Computed values

VCo₄Ga₃ in I4/mmm was studied in mBEEF (remark: other calculations of this phase find no net moment), where its magnetic moment per formula unit equals 2.49 μB.